Computed values

optPBE-vdW run on orthorhombic Ba₆PtAg in Amm2, no. 38 finished: cell volume V = 740.8 Å³, number of atoms in the cell = 16
PBE run on alpha-MoB2 in P6/mmm finished: cell volume V = 26.45 Å³, number of formula units Z = 1, volume per atom = 8.818 Å³
r2SCAN run on orthorhombic Sc₃PtAu₂Si₂Sb in Imm2, no. 44 finished: cell volume V (Z = 2) = 362.7 Å³
r2SCAN run on ε-NiIn finished: cell volume V = 102.1 Å³, number of formula units Z = 3, volume per atom = 17.02 Å³
PBEsol run on rhombohedral HgInPSe in R3m, no. 160 finished: cell volume V (hexagonal axes) = 323.7 Å³, number of formula units Z = 3
r2SCAN run on orthorhombic Ti₃SiN in Cmcm, no. 63 finished: cell volume V = 260.2 Å³, number of atoms in the cell = 20
r2SCAN run on monoclinic ScInAlN₃ in C2/c, no. 15 finished: cell volume V = 260.1 Å³, number of atoms in the cell = 24
r²SCAN+rVV10 run on monoclinic Y₂Ni₂Al₃Ga in Cm, no. 8 finished: cell volume V (16 atoms) = 278.7 Å³
MS-B86bl run on tetragonal InGa₂Al₂Sb₅ in I4̄m2, no. 119 finished: cell volume V (20 atoms) = 617.6 Å³
PET-MAD-S 1.6 (machine-learned potential) run on Ga2AlP3 in P3m1 finished: cell volume V = 121.9 Å³, number of atoms in the cell = 6, volume per atom = 20.32 Å³
PBEsol run on orthorhombic Pd₃Au₃Cu₂ in Immm, no. 71 finished: cell volume V (16 atoms) = 234.1 Å³
r2SCAN run on tetragonal ScMn₂Si₂ in I4/mmm, no. 139 finished: cell volume V = 147.0 Å³, number of atoms in the cell = 10
LDA run on cubic Ti₃AlN₄ in Pm3̄m, no. 221 finished: cell volume V (8 atoms) = 71.91 Å³, volume per atom = 8.988 Å³
PBEsol run on trigonal K₃ScV₂O₈ in P3̄m1, no. 164 finished: cell volume V = 211.3 Å³, number of formula units Z = 1
LDA run on LiHgN in F-43m finished: cell volume V = 155.1 Å³, number of formula units Z = 4
PBEsol run on K2NaLiSe2 in P-4m2 finished: cell volume V = 156.9 Å³, number of formula units Z = 1
r²SCAN+D3(BJ)-ATM run on tetragonal LaOBr in P4/nmm, no. 129 finished: cell volume V = 128.3 Å³, number of atoms in the cell = 6
HSE06 run on K2CdGeCl6 in R3 finished: cell volume V (hexagonal axes) = 839.7 Å³, number of atoms in the cell = 30, volume per atom = 27.99 Å³
rev-vdW-DF2 run on orthorhombic In₃B₅N₆As₂ in Pmm2, no. 25 finished: cell volume V (Z = 1) = 261.7 Å³
PBE+D3(BJ) run on MoReS3Te in P3m1 finished: cell volume V = 114.2 Å³, number of formula units Z = 1, volume per atom = 19.04 Å³
r2SCAN run on tetragonal Nb₄CuAl in I422, no. 97 finished: cell volume V = 200.4 Å³, number of atoms in the cell = 12, volume per atom = 16.70 Å³
PBEsol run on monoclinic Na₃Y₃Se₅S in Cm, no. 8 finished: cell volume V = 586.8 Å³, number of atoms in the cell = 24
r2SCAN run on rhombohedral FePt in R3̄m, no. 166 finished: cell volume V (hexagonal axes) = 83.75 Å³, number of formula units Z = 3
r2SCAN run on rhombohedral FeCoSi₄ in R3̄m, no. 166 finished: cell volume V (hexagonal axes, Z = 3) = 227.1 Å³